Compound, Theory, Remark, Result
Ca (001) coating on CrB-structured TaB (111), r²SCAN+rVV10, -, W_sep 2.04 J/m²; work of adhesion (capped at twice the metal surface energy) 1.10 J/m²; contact angle 0 °; metal–substrate distance 2.25 Å
Ag (111)/AuZn (111) interface, r²SCAN+rVV10, -, W_sep 2.14 J/m²; minimum interfacial distance 2.59 Å; ΔΦ (Ag relative to AuZn) 0.01 eV
Au(001) on In2O3(0001) (corundum structure), r²SCAN+rVV10, this method failed a lab check: a work of adhesion's change between two substrates, W_sep 1.12 J/m²; work of adhesion (capped at twice the metal surface energy) 1.12 J/m²; contact angle 102 °
hexagonal CdS (10-10)/TcP3 (100) interface, r²SCAN+rVV10, -, W_sep 0.70 J/m²; minimum interfacial distance 2.13 Å; interfacial dipole -0.12 eV
Pbam PbZrO3(001) on F-43m BeTe(110), r²SCAN+rVV10, -, W_sep 0.681 J/m²; minimum interfacial distance 1.51 Å; interfacial dipole -0.921 eV
MgO (100)/InN (11-20) interface, r²SCAN+rVV10, -, W_sep 0.86 J/m²; minimum distance across the interface 2.25 Å; interfacial dipole -0.59 eV
Sr4As2O (001)/AlAs (110) interface, r²SCAN+rVV10, -, W_sep 0.53 J/m²; minimum interfacial distance 2.56 Å; interfacial dipole -1.03 eV
Au(111) on B-ended ReB2(0001) (rhenium diboride structure), r²SCAN+rVV10, -, W_sep 1.58 J/m²; work of adhesion (capped at twice the metal surface energy) 1.58 J/m²; contact angle 73 °; metal–substrate distance 2.24 Å
Sb (0001)/LaRh2 (100) interface, r²SCAN+rVV10, -, W_sep 2.30 J/m²; minimum interfacial distance 2.55 Å; ΔΦ (Sb relative to LaRh2) 1.03 eV
"Ba2ZrO4 (001)/Sr3P4 (010) interface, fit 2", r²SCAN+rVV10, -, W_sep 0.555 J/m²; minimum interfacial distance 2.45 Å; interfacial dipole -0.870 eV
Fm-3m CaF2(110) on Pnma Ca3AsN(100), r²SCAN+rVV10, -, W_sep 1.35 J/m²; minimum interfacial distance 2.20 Å; interfacial dipole 0.11 eV
SrRuO3 (100)/Pt3Si (10-1) interface, r²SCAN+rVV10, -, W_sep 2.33 J/m²; minimum interfacial distance 1.67 Å; ΔΦ (SrRuO3 relative to Pt3Si) -1.78 eV
Li (110) coating on rock salt-structured ZrN (001), r²SCAN+rVV10, -, W_sep 1.60 J/m²; work of adhesion (capped at twice the metal surface energy) 1.10 J/m²; contact angle 0 °; metal–substrate distance 2.29 Å
CuTe (001)/Bi2SiO5 (100) interface, r²SCAN+rVV10, this method failed a lab check: work of separation, W_sep 0.26 J/m²
PtIn2 (111)/Ru7B3 (10-10) interface, r²SCAN+rVV10, -, W_sep 2.99 J/m²; minimum interfacial distance 2.71 Å; ΔΦ (PtIn2 relative to Ru7B3) -0.603 eV
"Fm-3m Cu(111) on P-4m2 AlGaAs2(100) [zincblende (110)], fit 3", r²SCAN+rVV10, this method failed a lab check: work of separation, W_sep 1.75 J/m²
Zr (10-10)/monoclinic HfO2 (10-1) interface, r²SCAN+rVV10, this method failed a lab check: work of separation, W_sep 2.80 J/m²
K2SnCl6 (110)/GaAs (110) interface, r²SCAN+rVV10, -, W_sep 0.377 J/m²; minimum interfacial distance 2.25 Å; interfacial dipole 0.00619 eV
Pt (111) coating on Ga2O3 (100) (β-gallia type), r²SCAN+rVV10, this method failed a lab check: a work of adhesion's change between two substrates, W_sep 0.83 J/m²; work of adhesion (capped at twice the metal surface energy) 0.83 J/m²; contact angle 127 °
TiN (100)/BaAgSb (10-10) interface, r²SCAN+rVV10, this method failed a lab check: work of separation, W_sep 0.535 J/m²
Co2FeAl (100)/ZnAl2Se4 (100) interface, r²SCAN+rVV10, this method failed a lab check: work of separation, W_sep 1.68 J/m²
Re (0001) coating on Si-terminated FeSi-structured CoSi (111), r²SCAN+rVV10, -, W_sep 4.34 J/m²; work of adhesion (capped at twice the metal surface energy) 4.34 J/m²; contact angle 69 °; metal–substrate distance 1.62 Å
KF (100)/RbHoSe2 (10-14) interface, r²SCAN+rVV10, -, W_sep 0.402 J/m²; minimum interfacial distance 2.19 Å; interfacial dipole -1.68 eV
"YB12 (100)/Ti (10-11) interface, fit 4", r²SCAN+rVV10, -, W_sep 5.99 J/m²; minimum interfacial distance 2.12 Å; ΔΦ (YB12 relative to Ti) 1.05 eV